Computed values

| formula | symmetry | theory | result |
|---|---|---|---|
| Y2MgCu16 | R3m | r²SCAN | mean atoms-in-molecules (AIM) charge on Y 1.76 e; mean atoms-in-molecules (AIM) charge on Mg 1.56 e; mean atoms-in-molecules (AIM) charge on Cu -0.32 e |
| K2LiScCl6 | P2_1/c | r²SCAN+rVV10 | E_hull 0.0 meV per atom; atomization energy per atom 3.95 eV per atom; calculated density 2.36 g/cm^3 |